With r²SCAN, we obtain for PdAu14In (space group #38) an average Pd Bader charge of -0.05 e, an average Au Bader charge of -0.06 e and an average In Bader charge of 0.94 e.
Calculations on a-ITO (Sn:In = 73:27) with r2SCAN+rVV10 (remark: a learned potential made the glass) yield a high-frequency dielectric constant of 4.40 and a static permittivity ε_s of 16.9.